First-principles data

Q: What does PBEsol give for In2GaAlN4 (Cm)?
A: The volume of the unit cell (16 atoms) is 210.2 Å³ and the volume per atom is 13.14 Å³.